Calculated properties

SrS3O10 [P2_1/c] was studied in r2SCAN meta-GGA, where its bulk modulus equals 25 GPa. Within r2SCAN meta-GGA, Ca12Ga11Si12AsN36 [P1] is found to have a bulk modulus of 167 GPa. Within PET-MAD-S 1.6 (machine-learned potential), ZrNbAlGa3 [R3m] is found to have a bulk modulus of 127 GPa. ScNb2Zn6 [P6/mmm] was studied in r2SCAN meta-GGA, where its bulk modulus equals 125 GPa. B2 RuSi was studied in r2SCAN meta-GGA, where its bulk modulus equals 281 GPa. Within r2SCAN meta-GGA, anyuiite (AuPb2) is found to have a bulk modulus of 63 GPa. Within r2SCAN meta-GGA, Ba(NO2)2·H2O [P6_5] is found to have a bulk modulus of 29 GPa. Within r2SCAN meta-GGA, BaZn2(AsO4)2 [P21/c] is found to have a bulk modulus of 55 GPa. Within r²SCAN+U+rVV10, Cs3W2Cl9 [P6_3/mmc] is found to have a bulk modulus of 16 GPa. Within r2SCAN meta-GGA, Zn2SnGeSb4 [I-4] is found to have a bulk modulus of 50 GPa. RhGeO4 [I4_1md] was studied in r2SCAN meta-GGA, where its bulk modulus equals 258 GPa. Sr3Si5 [P-62m] was studied in r2SCAN meta-GGA, where its bulk modulus equals 49 GPa.